Simulation summary

Task: estimate the r2SCAN+rVV10 result for triclinic C$_{4}$H$_{7}$K$_{3}$O$_{12}$P$_{2}$ [P$\bar{1}$].
Answer: shortest H–O bond length 1.02 Å, shortest H–C bond length 1.09 Å, shortest C–O bond length 1.23 Å, shortest P–O bond length 1.49 Å and shortest K–O bond length 2.55 Å

Q: What does DFT (r2SCAN) give for orthorhombic La$_{4}$O$_{4}$S$_{3}$ [Amm2]?
A: The shortest S–S distance is 2.15 Å, the shortest La–O bond length is 2.34 Å and the shortest La–S bond length is 3.10 Å.

Task: estimate the DFT (r2SCAN) result for Li2EuSiSe4 [I-42m].
Answer: shortest Si–Se bond length 2.28 Å, shortest Li–Se bond length 2.57 Å and shortest Eu–Se bond length 3.23 Å

Task: estimate the DFT (r2SCAN) result for Pt5Ge2 [C2/c].
Answer: shortest Pt–Ge bond length 2.47 Å